Computed values

compound, symmetry, case, functional, median free path (heat carriers) [nm], median speed (heat carriers) [km/s], median lifetime (heat carriers) [ps]
RbFe2Se3, Cmcm, at 600 K, r2SCAN+rVV10, 2.9, 1.4, 1.7
tetragonal ScNbSi₂O₈, I-4m2, at a temperature of 600 K, DFT (r2SCAN), 16, 4.5, 3.1
rhombohedral ScAlCr₂O₆, R3, at a temperature of 300 K, r2SCAN+U, 76, 4.7, 14
Ni3Sn-type MoRh₃, -, at a temperature of 300 K, DFT (r2SCAN), 25, 2.0, 13
orthorhombic CuGaTeSe, I2₁2₁2₁, at a temperature of 300 K, r2SCAN+rVV10, 170, 2.1, 75
orthorhombic W₂O₃(PO₄)₂, Pnma, at a temperature of 300 K, DFT (r2SCAN), 16, 2.1, 8.3
trigonal Ba₃HfSn₂O₉, P-3m1, at a temperature of 300 K, DFT (r2SCAN), 39, 3.0, 11
tetragonal CaSiP₂, P4₁2₁2, at a temperature of 600 K, DFT (r2SCAN), 14, 3.1, 4.2
monoclinic Cu₂Ga₂Te₃S, C2, at a temperature of 600 K, r2SCAN+rVV10, 53, 2.1, 24
monoclinic LaTaO₄, P2₁/c, at a temperature of 600 K, DFT (r2SCAN), 3.1, 2.2, 1.5
tetragonal AlVMoO₆, P4₂nm, at a temperature of 300 K, r2SCAN+U, 31, 4.3, 5.2
orthorhombic SrYCuTe₂Se, Cmcm, at a temperature of 300 K, r2SCAN+rVV10, 22, 1.9, 10
TiSn3O8, Immm, at 600 K, DFT (r2SCAN), 21, 3.7, 5.2
orthorhombic SrEr₂S₄, Pnma, at a temperature of 300 K, DFT (r2SCAN), 38, 2.2, 12